Simulation summary

At the DFT (r2SCAN) level, Zn3Ga2Al3 (Cmcm) shows an energy above the ground-state hull of 100 meV per atom, an E_coh of 2.51 eV per atom, a density of states at the Fermi energy of 0.32 per eV per atom, a bare electronic specific heat coefficient γ of 6.08 mJ/(mol K²) and a mass per unit volume of 5.16 g/cc. At the DFT (r2SCAN) level, orthorhombic CaRh₂Sn₄ intermetallic (Pnma, orthorhombic) shows an energy above the ground-state hull of 6 meV per atom, an E_coh of 4.30 eV per atom, a density of states at the Fermi energy of 0.29 per eV per atom, a bare electronic specific heat coefficient γ of 4.83 mJ/(mol K²), a mass per unit volume of 8.10 g/cc and a DFT+SOC formation energy of -0.577 eV per atom.